Calculated properties

arsenopyrite-type rhodium diphosphide / DFT-HSE06 / computed band-gap energy: 0.00 eV; vs experiment: optical gap = 1.0 eV (powder, 298 K, approximate, diffuse reflectance)
Ba3V2O8 (barium orthovanadate) in R-3m, No. 166, H_i / r2SCAN with HSE06 band edges (remark: further charges may be stable) / zero-phonon line for hole capture in charge state 0: 4.08 eV / E_rel (h⁺ capture at q = 0): 1.12 eV / ⟨ħω⟩ (h⁺ capture, initial q = 0): 79 meV / lower limit of the Huang-Rhys parameter for hole capture at q = 0: 14.2 / classical energy barrier for hole capture by multiphonon emission at charge 0: 1.96 eV / emission maximum assuming radiative hole capture by a center of charge 0: 2.96 eV
AsLa2Se in R-3m, No. 166 / r2SCAN+rVV10 / mean imaginary dielectric constant ε₂ due to interband transitions at wavelengths of 800 to 2500 nm: 0.47
As2Cu5SbSe8 in P1, No. 1, two solute atoms far from each other / DFT (LDA) / DOS within ~0.4 eV of EF: 0.445 states/eV per atom
strontium iridium silver carbide Sr2IrAgC in P4/mmm, No. 123 / DFT-r2SCAN / average Bader charge of Sr: 1.40 e / average Bader charge of Ir: -0.67 e / average Bader charge of Ag: -0.91 e / average Bader charge of C: -1.22 e
Sr-Pd-Al compound Sr2Pd2Al in Fdd2, No. 43, (1 0 0) surface plane, 5.1 Å slab / DFT-r2SCAN / DOS within ~0.2 eV of EF: 0.616 states/eV per atom
strontium calcium magnesium phosphide SrCaMgP2 in Cmc21, No. 36 / DFT-r2SCAN / volume: 25.2 Å^3/atom
indium aluminum nitride In2AlN3 in I-4m2, No. 119, (1 1 6) surface plane / r2SCAN+rVV10 / specific surface energy: 1.89 J/m2
yttrium vanadium fluoride YVF6 in Fm-3m, No. 225 / DFT-HSE06 / computed smallest direct gap: 3.72 eV
lanthanum copper oxide La8Cu7O19 in C2/c, No. 15 / DFT-r2SCAN / electron band mass: 6.10 m0
Rh2InP in Pmmn / DFT-r2SCAN / C11: 222 GPa / C12: 107 GPa / C13: 140 GPa / C22: 326 GPa / C23: 82.9 GPa / C33: 223 GPa
Ca3O3S4V2 in P63, No. 173 / DFT-r2SCAN / average atomic basin volume of calcium from Bader analysis: 13.1 Å^3 / average atomic basin volume of vanadium from Bader analysis: 8.5 Å^3 / average atomic basin volume of oxygen from Bader analysis: 15.4 Å^3 / average atomic basin volume of sulfur from Bader analysis: 27.9 Å^3
Zr2NiGeSi in C2/m / DFT-r2SCAN / rigidity modulus: 75.4 GPa / Young's modulus (Y): 195 GPa / Poisson's ratio ν: 0.29 / density: 6.93 g cm⁻³ / bulk modulus (K): 157 GPa / universal anisotropy: 0.73
gold bismuth oxide AuBiO2 in C2/m, No. 12, V_Bi^×, 32 atoms per supercell / DFT-r2SCAN / average outward relaxation of the first-neighbor shell around the defect: 0.271 Å / maximum displacement of a host atom from its unrelaxed position: 1.128 Å
LuGe (lutetium monogermanide) in Cmcm, No. 63, using the YGe cell parameters / HISS / incompressibility: 67 GPa
3R-tungsten(IV) selenide in R3m, No. 160 / r2SCAN+D3(BJ) / density: 9.202 g cm⁻³ / mean nearest-neighbour distance: 2.528 Å / a-axis lattice constant: 3.300 Å / lattice constant c: 19.62 Å / shortest interatomic distance involving W: 2.528 Å; vs experiment: WSe2 (hexagonal, P63/mmc): density = 9.2 g/cm³ (298 K)
Ba-Ag-Zn compound BaAgZn2 in R-3m, No. 166, B_i^×, 32 atoms per supercell / BEEF-vdW / DOS within ~0.4 eV of EF: 0.606 states/eV per atom
Sc-Ni-Al compound Sc12Ni6Al in Im-3, No. 204 / DFT-r2SCAN / absolute value of eQV_zz/h at the nickel nucleus: 27.3 MHz / highest Ni NQR frequency: 15.1 MHz / principal EFG component Vzz at the Al site: 0.00 ×10²¹ V/m²
CdxMg1−xCN2 (x = 0.9) in R-3m, No. 166, randomly substituted solid solution / DFT-r2SCAN / volume: 13.0 Å^3/atom
Y2Se3 (yttrium sesquiselenide) in C2/c, No. 15 / PET-MAD-S 1.6 (machine-learned potential) / E_f: -2.18 eV atom⁻¹
MgPdPt2O6 in Cmmm, Fe on Mg's site / r2SCAN with HSE06 band edges / donor level (0/+) above Ev: 0.86 eV / donor level (0/+) below Ec: 1.31 eV
interface between Cu (111) and Ga-ended Ti2GaC (0001) / r2SCAN+rVV10 / reversible work per unit area to separate the interface into two free surfaces: 3.13 J/m2 / effective work of adhesion min(W_sep, 2γ_metal): 3.13 J/m2 / contact angle θ: 47 deg / separation between the metal and substrate slabs: 2.05 Å
BaMn2O14Si4Sr2 in C2, No. 5, for T = 600 K / r2SCAN+U / κ_lat: 1.9 W m⁻¹ K⁻¹ / lattice thermal conductivity κ_pure of isotopically pure material: 1.9 W m⁻¹ K⁻¹ / lattice thermal conductivity κL for 100 nm grains: 1.7 W m⁻¹ K⁻¹ / lattice thermal diffusivity αL: 0.68 mm²/s / CV/V: 2.88 MJ/(m³ K) / heat-capacity-weighted mean anharmonic linewidth relative to frequency (%): 3.6
ClGa3Li4O12Si3 sodalite / DFT-r2SCAN (remark: signs depend on the cell's orientation) / d14: 4.6 pC/N
Mo2CoNiPt3 in Cm / DFT-r2SCAN / volume: 14.0 Å^3/atom
CoSeO4·5H2O in P-1, No. 2 / r2SCAN+U+rVV10 shifted to the HSE06 gap / energy at which direct absorption first reaches 1 per micrometre: 5.43 eV / computed offset of the absorption onset above the band gap: 0.96 eV / energy at which direct absorption first reaches 10 per micrometre: 6.39 eV / optical absorption coefficient for vertical transitions at a wavelength of 589 nm: 0.00 per μm / ideal solar cell efficiency η (thickness L = 0.5 μm, direct absorption): 0.0 %
V-Ni-Ir compound VNi2Ir in I-4m2, No. 119 / DFT-r2SCAN / imaginary dielectric function ε2 (interband only) at 3 eV: 23 / imaginary dielectric function ε2 (interband only) at 5 eV: 7.2
Ti-Mo-Sn compound Ti2MoSn in P4/mmm, No. 123, (1 0 0) surface plane, outermost layer half a layer of Ti, subsurface MoSn / DFT-r2SCAN / work function Φ: 3.46 eV
Sc-Ni-Ru-Ga compound Sc2NiRuGa2 in Pmma, No. 51, (1+1) SL / SevenNet-l3i5 (machine-learned potential) / volume: 16.3 Å^3/atom
barium tin sulfide BaSnS3 in C2/c, No. 15 / r2SCAN+rVV10 / E above hull: 60 meV per atom / crystal binding energy relative to isolated atoms: 4.30 eV atom⁻¹ / density: 4.57 g cm⁻³ / spin-orbit-corrected formation energy per atom: -1.309 eV atom⁻¹; vs experiment: BaSnS3 (monoclinic): density = 4.14 g/cm³ (experimental)
barium hafnium oxide Ba3Hf2O7 in I4/mmm, No. 139, negative charge carriers (e⁻) / r2SCAN + SOC / maximum PF/τ at 300 K with a Seebeck coefficient of at least 100 μV/K in magnitude: 12 ×10¹⁰ W/(m K² s)
Tb-Rh-Sn compound Tb2Rh3Sn5 in Cmc21, No. 36, (0 0 1) surface plane, outermost layer Sn (out of RhSn), subsurface TbRh / DFT-r2SCAN / work function Φ: 3.77 eV